Simulation summary

When Ni3ZnGa3 (Ia-3d) is calculated with r²SCAN, the EFG tensor eigenvalue V_zz for Ni is 1.69 ×10²¹ V/m², the η of the EFG at Ni is 0.56, the Ni quadrupolar coupling magnitude is 6.62 MHz, the highest pure quadrupole resonance frequency of nickel is 3.48 MHz, the EFG tensor eigenvalue V_zz for Zn is 8.77 ×10²¹ V/m² and the η of the EFG at Zn is 0.00.
When La6In2Ga (P-62m) is calculated with r²SCAN, the EFG tensor eigenvalue V_zz for In is 2.87 ×10²¹ V/m², the η of the EFG at In is 0.00, the In quadrupolar coupling magnitude is 53.5 MHz, the highest pure quadrupole resonance frequency of indium is 8.92 MHz, the EFG tensor eigenvalue V_zz for Ga is -2.92 ×10²¹ V/m² and the η of the EFG at Ga is 0.00.
When Nb2ZnIn (I4/mmm) is calculated with r²SCAN, the EFG tensor eigenvalue V_zz for Nb is 5.43 ×10²¹ V/m², the η of the EFG at Nb is 0.00, the Nb quadrupolar coupling magnitude is 42.0 MHz, the highest pure quadrupole resonance frequency of niobium is 7.00 MHz, the EFG tensor eigenvalue V_zz for Zn is -6.27 ×10²¹ V/m² and the η of the EFG at Zn is 0.00.
When HfFeSn (No. 189) is calculated with r²SCAN, the EFG tensor eigenvalue V_zz for Hf is 6.06 ×10²¹ V/m², the η of the EFG at Hf is 0.52, the Hf quadrupolar coupling magnitude is 494 MHz, the highest pure quadrupole resonance frequency of hafnium is 103 MHz, the EFG tensor eigenvalue V_zz for Sn is 9.12 ×10²¹ V/m² and the η of the EFG at Sn is 0.32.
When LaYRh2Ga2 (No. 164) is calculated with r²SCAN, the EFG tensor eigenvalue V_zz for La is -12.4 ×10²¹ V/m², the η of the EFG at La is 0.00, the La quadrupolar coupling magnitude is 61.8 MHz, the highest pure quadrupole resonance frequency of lanthanum is 13.2 MHz, the EFG tensor eigenvalue V_zz for Y is -3.66 ×10²¹ V/m² and the η of the EFG at Y is 0.00.
We ran r2SCAN+rVV10 on C12H20Si2 (C2221) and found that its EFG tensor eigenvalue V_zz for Si is 2.15 ×10²¹ V/m² and its η of the EFG at Si is 0.22.
When Co2NiZnC (No. 123) is calculated with r²SCAN, the EFG tensor eigenvalue V_zz for C is -0.04 ×10²¹ V/m² and the η of the EFG at C is 0.00.
When NaYbSiO4 (Pnma) is calculated with r²SCAN, the EFG tensor eigenvalue V_zz for Na is 1.35 ×10²¹ V/m², the η of the EFG at Na is 0.28, the Na quadrupolar coupling magnitude is 3.40 MHz, the highest pure quadrupole resonance frequency of sodium is 1.72 MHz, the EFG tensor eigenvalue V_zz for Si is 2.16 ×10²¹ V/m² and the η of the EFG at Si is 0.97.
We ran r²SCAN on Hf4TaFe5 (P4/mmm) and found that its EFG tensor eigenvalue V_zz for Ta is -4.55 ×10²¹ V/m², its η of the EFG at Ta is 0.29, its Ta quadrupolar coupling magnitude is 349 MHz and its highest pure quadrupole resonance frequency of tantalum is 74.1 MHz.
We ran r2SCAN+U+rVV10 on CuSO4·5H2O (P-1) and found that its EFG tensor eigenvalue V_zz for S is 0.90 ×10²¹ V/m², its η of the EFG at S is 0.48, its S quadrupolar coupling magnitude is 1.51 MHz and its highest pure quadrupole resonance frequency of sulfur is 0.781 MHz.
When K3NiH5 (No. 127) is calculated with r²SCAN, the EFG tensor eigenvalue V_zz for Ni is 0.76 ×10²¹ V/m², the η of the EFG at Ni is 0.75, the Ni quadrupolar coupling magnitude is 2.96 MHz and the highest pure quadrupole resonance frequency of nickel is 1.62 MHz.
When C12H12BBrCdN8 (No. 85) is calculated with r2SCAN+rVV10, the EFG tensor eigenvalue V_zz for Cd is 15.4 ×10²¹ V/m², the η of the EFG at Cd is 0.00, the EFG tensor eigenvalue V_zz for B is 0.033 ×10²¹ V/m², the η of the EFG at B is 0.00, the B quadrupolar coupling magnitude is 0.032 MHz and the highest pure quadrupole resonance frequency of boron is 0.016 MHz.
When Sr6N3Br2Cl (No. 164) is calculated with r²SCAN, the EFG tensor eigenvalue V_zz for Br is 7.24 ×10²¹ V/m², the η of the EFG at Br is 0.00, the Br quadrupolar coupling magnitude is 54.1 MHz, the highest pure quadrupole resonance frequency of bromine is 27.0 MHz, the EFG tensor eigenvalue V_zz for Cl is 1.49 ×10²¹ V/m² and the η of the EFG at Cl is 0.00.
When Ca2Pt3Al9 (No. 63) is calculated with r²SCAN, the EFG tensor eigenvalue V_zz for Ca is -0.13 ×10²¹ V/m², the η of the EFG at Ca is 0.95, the Ca quadrupolar coupling magnitude is 0.128 MHz and the highest pure quadrupole resonance frequency of calcium is 0.025 MHz.
When ScRuP (No. 62) is calculated with r²SCAN, the EFG tensor eigenvalue V_zz for Sc is -1.73 ×10²¹ V/m², the η of the EFG at Sc is 0.34, the Sc quadrupolar coupling magnitude is 9.22 MHz, the highest pure quadrupole resonance frequency of scandium is 1.95 MHz, the EFG tensor eigenvalue V_zz for Ru is 5.87 ×10²¹ V/m² and the η of the EFG at Ru is 0.27.
We ran r²SCAN on RhPd2Au (R-3m) and found that its EFG tensor eigenvalue V_zz for Rh is 1.62 ×10²¹ V/m², its η of the EFG at Rh is 0.00, its EFG tensor eigenvalue V_zz for Pd is 2.05 ×10²¹ V/m², its η of the EFG at Pd is 0.00, its Pd quadrupolar coupling magnitude is 32.7 MHz and its highest pure quadrupole resonance frequency of palladium is 9.82 MHz.